Calculated properties

Crystal  Functional  Remark  Result
GaSb, doped with 10^18.87 cm⁻³ Zn, grown at 400 °C with anion share 0.6  HSE (33% exact exchange) defect energies in mass action  -  log10 of the free hole concentration p in cm⁻³ 18.87; log₁₀(solubility/cm⁻³) 20.28; μ − μ_sat -0.511 eV
solid solution of 10 mol% CdTe in MgTe, P-doped at a level of 10^20 cm⁻³, grown under hydrogen (10^0 bar, 1000 °C, anion share 0.5) and thermally annealed at 400 °C  Ours   (r2SCAN)  -  log10 of the free hole concentration p in cm⁻³ 19.02; acceptor energy level 0.217 eV; base-10 logarithm of the compensating charge per cubic centimeter 18.72; μ − μ_sat 0.569 eV
solid solution of 25 mol% WS2 in MoS2, Ta-doped at a level of 10^20.6 cm⁻³, grown under hydrogen (10^−4 bar, 1100 °C, anion share 0.6) and thermally annealed at 675 °C  HSE06 defect energies with mass action  hydrogen from H2 or its compound with the anion, whichever gives it the lower chemical potential  log10 of the free hole concentration p in cm⁻³ 20.60; log₁₀(solubility/cm⁻³) 20.77; μ − μ_sat -0.128 eV
crystal of GaP with beryllium doping of 10^18.1 per cm³, thermally annealed at 350 °C following 900 °C growth at anion share 0.8 under hydrogen at 10^−3.5 bar  HSE (33% exact exchange) defect energies in mass action  -  log10 of the free hole concentration p in cm⁻³ 18.00; base-10 logarithm of the compensating charge per cubic centimeter 16.32
Be-doped BP (10^19.7 cm⁻³) grown at 1100 °C with an anion share of 0.2  VASP (PBEsol)  -  log10 of the free hole concentration p in cm⁻³ 19.70; acceptor energy level 0.0710 eV; log₁₀(solubility/cm⁻³) 19.73; μ − μ_sat -0.0178 eV
crystal of SnS with lithium doping of 10^15.8 per cm³, thermally annealed at 275 °C following 400 °C growth at anion share 1 under hydrogen at 10^−2.5 bar  VASP (PBEsol with hybrid band edges)  hydrogen from H2 or its compound with the anion, whichever gives it the lower chemical potential  log10 of the free hole concentration p in cm⁻³ 18.87; log₁₀(solubility/cm⁻³) 19.73; μ − μ_sat -0.657 eV
O-doped CuI (10^16 cm⁻³) grown at 350 °C with an anion share of 0.69  VASP (PBEsol with hybrid band edges)  -  log10 of the free hole concentration p in cm⁻³ 19.05; acceptor energy level 0.391 eV; base-10 logarithm of the compensating charge per cubic centimeter 18.18; log₁₀(solubility/cm⁻³) 19.49; μ − μ_sat -0.551 eV
WS2, doped with 10^20.43 cm⁻³ Nb, grown at 1100 °C with anion share 0.85  VASP (PBEsol with hybrid band edges)  -  log10 of the free hole concentration p in cm⁻³ 20.43; μ − μ_sat -0.0725 eV
CuInSe2, doped with 10^18 cm⁻³ Li, grown at 450 °C with anion share 1 and copper share 0.75  HSE with 33% exact exchange  -  log10 of the free hole concentration p in cm⁻³ 18.27; acceptor energy level 0.0386 eV; base-10 logarithm of the compensating charge per cubic centimeter 14.72; μ − μ_sat -0.538 eV
ZnTe co-doped with 10^20.7 cm⁻³ Cu and 10^20.5 cm⁻³ In and grown at 1000 °C with an anion share of 1  Ours   (r2SCAN)  -  log10 of the free hole concentration p in cm⁻³ 20.29; base-10 logarithm of the compensating charge per cubic centimeter 20.04; log₁₀(solubility/cm⁻³) 20.88; μ − μ_sat -0.164 eV
4H-SiC, doped with 10^20 cm⁻³ Al, grown at 2200 °C with anion share 1 and 10^−1 bar of hydrogen  VASP (PBEsol with hybrid band edges)  hydrogen from H2 or its compound with the anion, whichever gives it the lower chemical potential  log10 of the free hole concentration p in cm⁻³ 17.61; log₁₀(solubility/cm⁻³) 20.36; μ − μ_sat -0.288 eV
Si, doped with 10^19.5 cm⁻³ Ga, grown at 1200 °C  VASP (PBEsol)  -  log10 of the free hole concentration p in cm⁻³ 19.50; μ − μ_sat -0.305 eV
GaAs co-doped with 10^16.5 cm⁻³ Mg and 10^15 cm⁻³ O and grown at 800 °C with an anion share of 0.05  Ours   (r2SCAN)  -  log10 of the free hole concentration p in cm⁻³ 17.16; base-10 logarithm of the compensating charge per cubic centimeter 14.09; μ − μ_sat 0.904 eV
Mg-doped InP (10^16.3 cm⁻³) grown at 735 °C with an anion share of 1  Ours   (r2SCAN)  -  log10 of the free hole concentration p in cm⁻³ 16.29; base-10 logarithm of the compensating charge per cubic centimeter 13.81; μ − μ_sat -0.198 eV
crystal of SnO with indium doping of 10^20.1 per cm³, thermally annealed at 275 °C following 400 °C growth at anion share 1 under hydrogen at 10^−2.5 bar  VASP (PBEsol with hybrid band edges)  hydrogen from H2 or its compound with the anion, whichever gives it the lower chemical potential  log10 of the free hole concentration p in cm⁻³ 19.90; base-10 logarithm of the compensating charge per cubic centimeter 15.54; log₁₀(solubility/cm⁻³) 18.76; μ − μ_sat 0.337 eV
GaSb–33% AlSb solid solution with 10^19.6 cm⁻³ Ge doping, grown at 700 °C (anion share 0)  HSE (33% exact exchange) defect energies in mass action  -  log10 of the free hole concentration p in cm⁻³ 19.60; log₁₀(solubility/cm⁻³) 20.16; μ − μ_sat -0.254 eV